DFT results

Crystal  Symmetry  Theory  Lowest zone-centre optical mode frequency calculated with r2SCAN (negative if imaginary) [1/cm]  Highest optical phonon frequency at the Gamma point calculated with r2SCAN without LO/TO splitting [1/cm]  Lowest r2SCAN vibrational frequency among modes that double the unit cell (negative for an imaginary mode) [1/cm]  Softest unstable phonon frequency calculated with the r2SCAN functional (negative, or 0 if there is none) [1/cm]  Phonon cutoff frequency from r2SCAN [1/cm]
monoclinic La2TbAu2As4  C2/m, #12  r2SCAN, harmonic  24  192  -9  -9  217